According to r2SCAN+U, CaFeP2O7 [No. 2] has a u_rms(Ca) along a at 298 K of 0.090 Å, a u_rms(Ca) along b at 298 K of 0.115 Å, an rms vibrational amplitude of calcium in the c direction at 298 K of 0.141 Å, a u_rms(Fe) along a at 298 K of 0.084 Å, a u_rms(Fe) along b at 298 K of 0.083 Å and an rms vibrational amplitude of iron in the c direction at 298 K of 0.083 Å. At the DFT-r2SCAN level, B-type Er2SiO5 shows a u_rms(Er) along a at 298 K of 0.067 Å, a u_rms(Er) along b at 298 K of 0.071 Å, an rms vibrational amplitude of erbium in the c direction at 298 K of 0.064 Å, a u_rms(Si) along a at 298 K of 0.062 Å, a u_rms(Si) along b at 298 K of 0.062 Å and an rms vibrational amplitude of silicon in the c direction at 298 K of 0.069 Å. At the DFT-r2SCAN level, FeCo2B [No. 62] shows a u_rms(B) along a at 298 K of 0.067 Å, a u_rms(B) along b at 298 K of 0.076 Å and an rms vibrational amplitude of boron in the c direction at 298 K of 0.081 Å. At the r2SCAN+U level, Sr3Ni2O6 [No. 167] shows an rms vibrational amplitude of strontium in the c direction at 298 K of 0.074 Å, a root-mean-square displacement of strontium perpendicular to the c axis at 298 K of 0.071 Å, an rms vibrational amplitude of nickel in the c direction at 298 K of 0.062 Å, a root-mean-square displacement of nickel perpendicular to the c axis at 298 K of 0.069 Å, an rms vibrational amplitude of oxygen in the c direction at 298 K of 0.075 Å and a root-mean-square displacement of oxygen perpendicular to the c axis at 298 K of 0.077 Å. According to DFT-r2SCAN, Mg5Al7O16 [No. 10] has a u_rms(O) along a at 298 K of 0.067 Å, a u_rms(O) along b at 298 K of 0.065 Å and an rms vibrational amplitude of oxygen in the c direction at 298 K of 0.065 Å. According to DFT-r2SCAN, YCuOSe [P4/nmm] has an rms vibrational amplitude of yttrium in the c direction at 298 K of 0.084 Å, a root-mean-square displacement of yttrium perpendicular to the c axis at 298 K of 0.072 Å, an rms vibrational amplitude of copper in the c direction at 298 K of 0.143 Å, a root-mean-square displacement of copper perpendicular to the c axis at 298 K of 0.145 Å, an rms vibrational amplitude of oxygen in the c direction at 298 K of 0.094 Å and a root-mean-square displacement of oxygen perpendicular to the c axis at 298 K of 0.072 Å. According to DFT-r2SCAN, YScO2Se [No. 11] has a u_rms(Y) along a at 298 K of 0.076 Å, a u_rms(Y) along b at 298 K of 0.068 Å, an rms vibrational amplitude of yttrium in the c direction at 298 K of 0.069 Å, a u_rms(Sc) along a at 298 K of 0.086 Å, a u_rms(Sc) along b at 298 K of 0.079 Å and an rms vibrational amplitude of scandium in the c direction at 298 K of 0.074 Å. At the DFT-r2SCAN level, La2O2(SeO4) [No. 15] shows a u_rms(La) along a at 298 K of 0.082 Å, a u_rms(La) along b at 298 K of 0.076 Å, an rms vibrational amplitude of lanthanum in the c direction at 298 K of 0.072 Å, a u_rms(Se) along a at 298 K of 0.080 Å, a u_rms(Se) along b at 298 K of 0.075 Å and an rms vibrational amplitude of selenium in the c direction at 298 K of 0.076 Å. At the r2SCAN+rVV10 level, Rb2KTl3Cl6 [C2/m] shows a u_rms(Rb) along a at 298 K of 0.180 Å, a u_rms(Rb) along b at 298 K of 0.161 Å, an rms vibrational amplitude of rubidium in the c direction at 298 K of 0.172 Å, a u_rms(K) along a at 298 K of 0.170 Å, a u_rms(K) along b at 298 K of 0.164 Å and an rms vibrational amplitude of potassium in the c direction at 298 K of 0.175 Å. At the r2SCAN+rVV10 level, Cs2Ba2US6 [No. 12] shows a u_rms(Cs) along a at 298 K of 0.176 Å, a u_rms(Cs) along b at 298 K of 0.176 Å, an rms vibrational amplitude of cesium in the c direction at 298 K of 0.132 Å, a u_rms(Ba) along a at 298 K of 0.103 Å, a u_rms(Ba) along b at 298 K of 0.105 Å and an rms vibrational amplitude of barium in the c direction at 298 K of 0.163 Å. At the r2SCAN+rVV10 level, Ba3Ca3As4P2 [No. 189] shows an rms vibrational amplitude of barium in the c direction at 298 K of 0.100 Å, a root-mean-square displacement of barium perpendicular to the c axis at 298 K of 0.102 Å, an rms vibrational amplitude of calcium in the c direction at 298 K of 0.112 Å, a root-mean-square displacement of calcium perpendicular to the c axis at 298 K of 0.107 Å, an rms vibrational amplitude of arsenic in the c direction at 298 K of 0.098 Å and a root-mean-square displacement of arsenic perpendicular to the c axis at 298 K of 0.118 Å. According to DFT-r2SCAN, SrHfTeO6 [No. 163] has an rms vibrational amplitude of strontium in the c direction at 298 K of 0.078 Å, a root-mean-square displacement of strontium perpendicular to the c axis at 298 K of 0.097 Å, an rms vibrational amplitude of hafnium in the c direction at 298 K of 0.101 Å, a root-mean-square displacement of hafnium perpendicular to the c axis at 298 K of 0.065 Å, an rms vibrational amplitude of tellurium in the c direction at 298 K of 0.076 Å and a root-mean-square displacement of tellurium perpendicular to the c axis at 298 K of 0.063 Å. At the r2SCAN+U level, Y3VO6 [Cmc21] shows a u_rms(O) along a at 298 K of 0.083 Å, a u_rms(O) along b at 298 K of 0.079 Å and an rms vibrational amplitude of oxygen in the c direction at 298 K of 0.078 Å. According to DFT-r2SCAN, TiAuAl [No. 194] has an rms vibrational amplitude of titanium in the c direction at 298 K of 0.075 Å, a root-mean-square displacement of titanium perpendicular to the c axis at 298 K of 0.078 Å, an rms vibrational amplitude of gold in the c direction at 298 K of 0.102 Å, a root-mean-square displacement of gold perpendicular to the c axis at 298 K of 0.071 Å, an rms vibrational amplitude of aluminum in the c direction at 298 K of 0.125 Å and a root-mean-square displacement of aluminum perpendicular to the c axis at 298 K of 0.075 Å. At the DFT-r2SCAN level, LaNiBN [No. 129] shows an rms vibrational amplitude of nitrogen in the c direction at 298 K of 0.090 Å and a root-mean-square displacement of nitrogen perpendicular to the c axis at 298 K of 0.082 Å. According to r2SCAN+rVV10, Ba2YInTe5 [No. 36] has a u_rms(Ba) along a at 298 K of 0.106 Å, a u_rms(Ba) along b at 298 K of 0.128 Å, an rms vibrational amplitude of barium in the c direction at 298 K of 0.128 Å, a u_rms(Y) along a at 298 K of 0.103 Å, a u_rms(Y) along b at 298 K of 0.116 Å and an rms vibrational amplitude of yttrium in the c direction at 298 K of 0.113 Å.